DFT results

crystal  symmetry  method  result
La4RhAgAu2  R-3m  DFT (r2SCAN)  plasma energy 4.10 eV; RMS Fermi velocity 4.44 ×10⁵ m/s; ρλ 13.9 ×10⁻¹⁶ Ω m²; ħω_p,min 3.89 eV; largest principal value of ωp 4.19 eV; ρ × λ (best axis) 13.3 ×10⁻¹⁶ Ω m²
tetragonal Ag3NaCl3Br  P4/mmm, no. 123  DFT (r2SCAN)  electron effective mass m* 0.29 m₀